Calculated properties

Sn₄SSeTe₂ (R3m, No. 160), +3.6% equibiaxial strain in (112̄0), other strain components zero by revPBE0 => average in-plane normal stress (+ tensile, − compressive) 1.808 GPa
Sr2Y2O5 (P4/mmm), on the lattice of Sr2Sc2O5 by r2SCAN => energy at which optical absorption first reaches 10 per micrometre 5.051 eV, optical reflectance for 589 nm light 11.58 %, real refractive index (589 nm) 2.031, 589 nm extinction coefficient 0.000, real refractive index (193 nm) 2.362, 193 nm extinction coefficient 0.989